Computed values

| Compound | Space group | Functional | Remark | Result |
|---|---|---|---|---|
| TmNi2SbO6 | R3, No. 146 | HSE | 4f moments left out | sizes of the largest moments within atomic spheres (Ni) 1.70 μB |
| Fe2InO4 | Cm, No. 8 | HSE | - | sizes of the largest moments within atomic spheres (Fe) 4.05 μB; sizes of the largest moments within atomic spheres (O) 0.20 μB |
| Cu5SnO4(BO3)2 | P21/c | HSE | - | sizes of the largest moments within atomic spheres (Cu) 0.76 μB |
| La2NiRuO6 | R-3, No. 148 | HSE | - | sizes of the largest moments within atomic spheres (Ni) 1.69 μB; sizes of the largest moments within atomic spheres (Ru) 1.15 μB |